{"formula": "rhombohedral CsBO₂", "sg": "R-3c", "xc": "r2SCAN", "unit cell volume (hexagonal axes, Z = 18) [Å³]": 1360}
{"formula": "KSrBi", "sg": "F-43m", "xc": "PET-OMat-S (machine-learned potential)", "unit cell volume (12 atoms) [Å³]": 551.6}
{"formula": "orthorhombic Hf₂Nb₅Ga₃Al₂₀", "sg": "Cmmm", "xc": "r2SCAN", "unit cell volume [Å³]": 964.2, "number of atoms in the cell": 60}
{"formula": "cubic Cu₃Sb", "sg": "Pm-3m", "xc": "PET-OMat-S (machine-learned potential)", "unit cell volume (4 atoms) [Å³]": 58.84}
{"formula": "tetragonal Sr₂SnZrO₆", "sg": "P4/mmm", "xc": "SevenNet-l3i5 (machine-learned potential)", "unit cell volume (Z = 1) [Å³]": 143.6}
{"formula": "monoclinic Sn₃Si₄Ge₂C₃", "sg": "Cm", "xc": "r2SCAN", "unit cell volume [Å³]": 444.2, "number of formula units Z": 2}
{"formula": "W2Mo5", "sg": "C2/m", "xc": "PET-OMAD-S (machine-learned potential)", "unit cell volume (Z = 2) [Å³]": 216.2}
{"formula": "Cr3Si-type Nb₃Rh", "xc": "r2SCAN", "unit cell volume (Z = 2) [Å³]": 136.3}